Ca-Cu-Ni-Ga compound CaCuNiGa<sub>2</sub> [I-4m2, No. 119] | DFT-HSE06 | cell volume (Z = 2): 176.7 Å³